Q: What does r2SCAN give for orthorhombic Ta3V3Pt2 (Pmm2)?
A: The ΔE_hull is 20 meV atom⁻¹, the atomization energy per atom is 6.61 eV/atom, the N(EF) is 0.68 per eV per atom, the Sommerfeld parameter γ from the bare DOS at EF is 12.72 mJ/(mol K²), the density ρ is 14.31 g/cm^3 and the energy of formation including the spin-orbit interaction is -0.469 eV/atom.

Task: estimate the PBEsol+DMFT result for cubic IrRhZnAl (F-43m).
Answer: electronic specific heat coefficient 2.464 mJ/(mol K²)